- Sc4Se3STe2 in No. 5: DFT-r2SCAN shortest bond length from Te to its first coordination sphere 2.896 angstrom, distance from tellurium to the furthest atom in its first coordination sphere 2.928 angstrom